Computed values

La2Cu2AsO2S (P4mm, no. 99) by r2SCAN -> Cu-site Vzz -1.77 ×10²¹ V/m², quadrupole asymmetry parameter for copper 0.67, magnitude of the Cu quadrupole coupling constant 9.40 MHz, highest NQR transition frequency for Cu 5.04 MHz, As-site Vzz -13.1 ×10²¹ V/m², quadrupole asymmetry parameter for arsenic 0.00
CaAu3 (Pmmn) by r2SCAN -> Ca-site Vzz 0.62 ×10²¹ V/m², quadrupole asymmetry parameter for calcium 0.34, magnitude of the Ca quadrupole coupling constant 0.612 MHz, highest NQR transition frequency for Ca 0.130 MHz
Y3PdIn3Ge2 (P-62m, no. 189) by r2SCAN -> In-site Vzz -11.0 ×10²¹ V/m², quadrupole asymmetry parameter for indium 0.02, magnitude of the In quadrupole coupling constant 206 MHz, highest NQR transition frequency for In 34.3 MHz, Ge-site Vzz -10.7 ×10²¹ V/m², quadrupole asymmetry parameter for germanium 0.00
CsK2AlAs2 (Ibam) by r2SCAN+rVV10 -> As-site Vzz -8.70 ×10²¹ V/m², quadrupole asymmetry parameter for arsenic 0.54, magnitude of the As quadrupole coupling constant 65.4 MHz, highest NQR transition frequency for As 34.3 MHz
Pd2TiTe3 (P2_1/m, no. 11) by r2SCAN+rVV10 -> Ti-site Vzz -1.05 ×10²¹ V/m², quadrupole asymmetry parameter for titanium 0.62, magnitude of the Ti quadrupole coupling constant 6.29 MHz, highest NQR transition frequency for Ti 1.29 MHz
RbNaIn4 (P6/mmm, no. 191) by r2SCAN -> Rb-site Vzz -1.44 ×10²¹ V/m², quadrupole asymmetry parameter for rubidium 0.00, magnitude of the Rb quadrupole coupling constant 4.64 MHz, highest NQR transition frequency for Rb 2.32 MHz, Na-site Vzz 0.28 ×10²¹ V/m², quadrupole asymmetry parameter for sodium 0.00
MgCdSi2As4 (I-4, no. 82) by r2SCAN -> Mg-site Vzz 1.18 ×10²¹ V/m², quadrupole asymmetry parameter for magnesium 0.00, magnitude of the Mg quadrupole coupling constant 5.67 MHz, highest NQR transition frequency for Mg 1.70 MHz, Cd-site Vzz 5.58 ×10²¹ V/m², quadrupole asymmetry parameter for cadmium 0.00
Cs2OsBrCl5 (I4mm, no. 107) by r2SCAN+rVV10 -> Br-site Vzz 37.0 ×10²¹ V/m²
Sr2RhBiN (P4/mmm) by r2SCAN+rVV10 -> Bi-site Vzz 59.5 ×10²¹ V/m², quadrupole asymmetry parameter for bismuth 0.00, magnitude of the Bi quadrupole coupling constant 607 MHz, highest NQR transition frequency for Bi 101 MHz, N-site Vzz -5.69 ×10²¹ V/m², quadrupole asymmetry parameter for nitrogen 0.00
Sr3Ag2In4 (C2/m, no. 12) by r2SCAN -> Ag-site Vzz 14.1 ×10²¹ V/m², quadrupole asymmetry parameter for silver 0.03
Tl3Mn2VSe6 (C2/m) by r2SCAN -> Mn-site Vzz 0.78 ×10²¹ V/m², quadrupole asymmetry parameter for manganese 0.26, magnitude of the Mn quadrupole coupling constant 6.20 MHz, highest NQR transition frequency for Mn 1.83 MHz, V-site Vzz 2.26 ×10²¹ V/m², quadrupole asymmetry parameter for vanadium 0.43
K3PbPu3S8 (R-3m, no. 166) by r2SCAN+rVV10 -> K-site Vzz 1.30 ×10²¹ V/m², quadrupole asymmetry parameter for potassium 0.84, magnitude of the K quadrupole coupling constant 1.90 MHz, highest NQR transition frequency for K 1.06 MHz, Pb-site Vzz 1.26 ×10²¹ V/m², quadrupole asymmetry parameter for lead 0.11